* monoclinic TaAlO4 [P21/c]: r2SCAN average distance from the Al site to its 8 nearest neighbors 2.204 Å